DFT results

At the LAK level, NaB3O5 [P21/c] shows a cell volume of 1182 Å³, a number of atoms in the cell of 108 and a volume per atom of 10.94 Å³. According to r²SCAN+SOC, NbAgAu3 [Cm] has a cell volume (Z = 2) of 172.5 Å³. At the PET-OMat-S (machine-learned potential) level, NiAl2 [Fm-3m] shows a cell volume of 182.9 Å³, a number of atoms in the cell of 12 and a volume per atom of 15.24 Å³. At the r²SCAN level, tetragonal Al5CoCu2Ni2 [P4mm] shows a cell volume (Z = 1) of 121.4 Å³. According to r²SCAN, Sr2SiS4 [P21/m] has a cell volume of 344.8 Å³ and a number of atoms in the cell of 14. At the r²SCAN level, tetragonal BInN2 [P-4m2] shows a cell volume (4 atoms) of 40.11 Å³ and a volume per atom of 10.03 Å³. At the HSE06 level, Cs2BaCd2S4 [C2/m] shows a cell volume of 589.9 Å³ and a number of atoms in the cell of 18. According to r²SCANh, rhombohedral Ba2HN [R-3m] has a cell volume (hexagonal axes) of 287.9 Å³ and a number of atoms in the cell of 12. According to r²SCAN, AuCu3-type LaPb3 has a cell volume of 121.1 Å³ and a number of atoms in the cell of 4. At the mBEEF level, trigonal CMo2 [P-3m1] shows a cell volume of 36.87 Å³ and a number of formula units Z of 1. At the r²SCAN level, Re3Pd [P63/mmc] shows a cell volume (Z = 2) of 116.5 Å³. According to r²SCAN, tetragonal AgAuPdSc [I-4m2] has a cell volume of 136.0 Å³ and a number of formula units Z of 2. According to LDA, CaPbMo2O8 [I-4] has a cell volume of 316.5 Å³ and a number of atoms in the cell of 24. At the PET-OMat-S (machine-learned potential) level, monoclinic Ag2AuGa4 [C2/m] shows a cell volume (Z = 2) of 266.0 Å³. At the PET-OMat-S (machine-learned potential) level, orthorhombic Co2CuO5Zn2 [Amm2] shows a cell volume of 216.8 Å³ and a number of formula units Z of 2. According to GFN1-xTB (tight binding), rhombohedral As2Ga5P3 [R3m] has a cell volume (hexagonal axes) of 691.4 Å³ and a number of formula units Z of 3.